First-principles data

1. In0.7B0.3O1.09N0.27 on top of 4H-SiC: r²SCAN (remark: a learned potential made the glass) density of the dielectric 5.589 g cm⁻³